Computed values

In3GaN2As2 in Cm, +0.5% equibiaxial strain in (010) by PET-MAD-S 1.6+D3(BJ) (machine-learned potential) -> lowest Γ-point phonon frequency excluding acoustic modes (imaginary reported as negative) 54.62 cm⁻¹
W2Cr3Si in R-3m by r²SCAN -> small-sphere absorption in water over the 400–700 nm range 10 μm²/μm³, small-sphere absorption in water over the 700–1350 nm range 4.2 μm²/μm³
BaCoP2O7 in P-1 by a test of r2SCAN+U's magnetic order (no splitting calculated) -> mean altermagnetic spin-splitting energy calculated with the HSE06 hybrid functional 0.000 eV
Ta2VRh in Fm-3m by revTPSS -> density 13.95 g/cm3, total density of states (TDOS) at E_F 0.53 per eV per atom